crystal & symmetry & method & remark & result \\
\hline
Hf2TiPd4As4 & Pm & r²SCAN + spin-orbit coupling & The undoped crystal's own electrons and holes change the coefficient by 10 μV/K or more up to 10²⁰ per cm³ at 300 K, up to 10²¹ at 600 K and up to 10²¹ at 900 K, and the second set's often at heavier doping and lower temperature too. Those values hang on the overlap, and on giving electrons and holes the same relaxation time. r2SCAN can close a real gap. HSE06 gives these bands no gap & thermopower S at 300 K (undoped, direction of third-highest electrical conductivity) -6 μV/K; thermopower S at 600 K (undoped, direction of third-highest electrical conductivity) -3 μV/K; thermopower S at 900 K (undoped, direction of third-highest electrical conductivity) -11 μV/K \\
SrSnTa$_2$O$_7$ & #119 & HSE06 + spin-orbit coupling & - & Seebeck tensor component S$_{aa}$ at 900 K without doping -353 μV/K \\
pyrochlore Y$_2$Pt$_2$O$_7$ & - & r²SCAN + spin-orbit coupling & The holes are so heavy that they may hop rather than move in bands, which the calculation assumes & intrinsic thermopower at 900 K -784 μV/K \\
SrY2GeN4 & Cmcm & r²SCAN + spin-orbit coupling & - & intrinsic thermopower at 900 K -502 μV/K \\
NaCu$_3$Te$_2$ & #166 & r²SCAN + spin-orbit coupling & The undoped crystal's own electrons and holes change the coefficient by 10 μV/K or more up to 10¹⁸ per cm³ at 600 K and up to 10¹⁹ at 900 K, and the second set's often at heavier doping and lower temperature too. Those values, of which some even have their sign reversed, hang on the gap, and on giving electrons and holes the same relaxation time. r2SCAN usually makes a gap too narrow. HSE06 gives these bands a gap of 0.79 eV & Seebeck tensor component S$_{aa}$ at 300 K without doping -203 μV/K; Seebeck tensor component S$_{aa}$ at 600 K without doping -151 μV/K; Seebeck tensor component S$_{aa}$ at 900 K without doping -123 μV/K; intrinsic c-axis thermopower at 300 K -742 μV/K; intrinsic c-axis thermopower at 600 K -437 μV/K; intrinsic c-axis thermopower at 900 K -376 μV/K \\
monoclinic ZnAs$_2$ & - & HSE06 + spin-orbit coupling & - & undoped Seebeck coefficient along the best-conducting direction at 600 K -3 μV/K; undoped Seebeck coefficient along the best-conducting direction at 900 K -14 μV/K; Seebeck coefficient S of the undoped material at 600 K along the axis of second-highest conductivity -318 μV/K; Seebeck coefficient S of the undoped material at 900 K along the axis of second-highest conductivity -164 μV/K; thermopower S at 600 K (undoped, direction of third-highest electrical conductivity) -739 μV/K; thermopower S at 900 K (undoped, direction of third-highest electrical conductivity) -472 μV/K \\
Cu$_3$NbTe$_3$Se & #160 & HSE06 + spin-orbit coupling & - & Seebeck tensor component S$_{aa}$ at 900 K without doping 361 μV/K; intrinsic c-axis thermopower at 900 K 261 μV/K \\
Ag$_2$In$_2$Te$_3$Se & #5 & HSE06 + spin-orbit coupling & - & undoped Seebeck coefficient along the best-conducting direction at 600 K -432 μV/K; undoped Seebeck coefficient along the best-conducting direction at 900 K -292 μV/K; Seebeck coefficient S of the undoped material at 600 K along the axis of second-highest conductivity -476 μV/K; Seebeck coefficient S of the undoped material at 900 K along the axis of second-highest conductivity -312 μV/K; thermopower S at 600 K (undoped, direction of third-highest electrical conductivity) -505 μV/K; thermopower S at 900 K (undoped, direction of third-highest electrical conductivity) -331 μV/K \\
BiAs$_3$S$_6$ & #11 & HSE06 + spin-orbit coupling & - & intrinsic thermopower at 600 K -441 μV/K; intrinsic thermopower at 900 K -311 μV/K \\
ZrBeSi & #194 & HSE06 + spin-orbit coupling & - & intrinsic thermopower at 300 K -14 μV/K; intrinsic thermopower at 600 K -16 μV/K; intrinsic thermopower at 900 K -17 μV/K \\
Ag$_2$Al$_2$TeSe$_3$ & #5 & r²SCAN + spin-orbit coupling & - & intrinsic thermopower at 900 K -775 μV/K \\
BeSiP2 & I-42d & r²SCAN + spin-orbit coupling & - & intrinsic thermopower at 900 K -61 μV/K \\
SrMgSi & #62 & HSE06 + spin-orbit coupling & - & intrinsic c-axis thermopower at 300 K 206 μV/K; intrinsic c-axis thermopower at 600 K 133 μV/K; intrinsic c-axis thermopower at 900 K 103 μV/K \\
TaAs2 & C2/m & HSE06 + spin-orbit coupling & - & undoped Seebeck coefficient along the best-conducting direction at 300 K -57 μV/K; undoped Seebeck coefficient along the best-conducting direction at 600 K -74 μV/K; undoped Seebeck coefficient along the best-conducting direction at 900 K -81 μV/K; Seebeck coefficient S of the undoped material at 300 K along the axis of second-highest conductivity -1 μV/K; Seebeck coefficient S of the undoped material at 600 K along the axis of second-highest conductivity -13 μV/K; Seebeck coefficient S of the undoped material at 900 K along the axis of second-highest conductivity -22 μV/K \\
AgCu$_3$In$_4$Te$_8$ & #1 & HSE06 + spin-orbit coupling & - & intrinsic thermopower at 600 K -412 μV/K; intrinsic thermopower at 900 K -266 μV/K \\
Ag$_2$HgGeTe$_2$S$_2$ & #5 & r²SCAN + spin-orbit coupling & The undoped crystal's own electrons and holes change the coefficient by 10 μV/K or more up to 10¹⁹ per cm³ at 600 K and up to 10²⁰ at 900 K, and the second set's often at heavier doping and lower temperature too. Those values, of which some even have their sign reversed, hang on the gap, and on giving electrons and holes the same relaxation time. r2SCAN usually makes a gap too narrow. HSE06 gives these bands a gap of 0.75 eV & intrinsic thermopower at 300 K -355 μV/K; intrinsic thermopower at 600 K -204 μV/K; intrinsic thermopower at 900 K -155 μV/K \\
epsilon-InSe & P-6m2 & HSE06 + spin-orbit coupling & - & intrinsic thermopower at 600 K -414 μV/K; intrinsic thermopower at 900 K -295 μV/K \\
Rh$_2$MoO$_6$ & #136 & r²SCAN + spin-orbit coupling & The undoped crystal's own electrons and holes change the coefficient by 10 μV/K or more up to 10²¹ per cm³ at 300 K, up to 10²¹ at 600 K and up to 10²¹ at 900 K, and the second set's often at heavier doping and lower temperature too. Those values, of which some even have their sign reversed, hang on the overlap, and on giving electrons and holes the same relaxation time. r2SCAN can close a real gap. HSE06 gives these bands a gap of 0.63 eV & intrinsic thermopower at 300 K 29 μV/K; intrinsic thermopower at 600 K -6 μV/K; intrinsic thermopower at 900 K -31 μV/K \\
tungstenite (WS$_2$) & #194 & HSE06 + spin-orbit coupling & - & Seebeck tensor component S$_{aa}$ at 900 K without doping -141 μV/K \\
Ca$_2$Zn$_2$As$_3$ & #12 & r²SCAN + spin-orbit coupling & The undoped crystal's own electrons and holes change the coefficient by 10 μV/K or more up to 10¹⁸ per cm³ at 600 K and up to 10¹⁹ at 900 K, and the second set's often at heavier doping and lower temperature too. Those values hang on the gap, and on giving electrons and holes the same relaxation time. r2SCAN usually makes a gap too narrow. HSE06 gives these bands a gap of 0.80 eV & undoped Seebeck coefficient along the best-conducting direction at 300 K 167 μV/K; undoped Seebeck coefficient along the best-conducting direction at 600 K 146 μV/K; undoped Seebeck coefficient along the best-conducting direction at 900 K 147 μV/K; Seebeck coefficient S of the undoped material at 300 K along the axis of second-highest conductivity -437 μV/K; Seebeck coefficient S of the undoped material at 600 K along the axis of second-highest conductivity -193 μV/K; Seebeck coefficient S of the undoped material at 900 K along the axis of second-highest conductivity -101 μV/K \\
K2U2O7 & P21/c & r²SCAN + spin-orbit coupling & - & undoped Seebeck coefficient along the best-conducting direction at 900 K -130 μV/K; Seebeck coefficient S of the undoped material at 900 K along the axis of second-highest conductivity -364 μV/K; thermopower S at 900 K (undoped, direction of third-highest electrical conductivity) 998 μV/K \\
ordered GeSe$_{0.875}$S$_{0.125}$ & #2 & r²SCAN + spin-orbit coupling & The undoped crystal's own electrons and holes change the coefficient by 10 μV/K or more up to 10¹⁸ per cm³ at 900 K, and the second set's often at heavier doping and lower temperature too. Those values hang on the gap, and on giving electrons and holes the same relaxation time. r2SCAN usually makes a gap too narrow. HSE06 gives these bands a gap of 1.39 eV & intrinsic thermopower at 600 K -558 μV/K; intrinsic thermopower at 900 K -363 μV/K \\
Ba$_2$SrCa$_3$Te$_6$ & #12 & HSE06 + spin-orbit coupling & - & intrinsic thermopower at 900 K -280 μV/K \\
SbSiTe3 & R-3 & HSE06 + spin-orbit coupling & - & intrinsic thermopower at 600 K -279 μV/K; intrinsic thermopower at 900 K -135 μV/K \\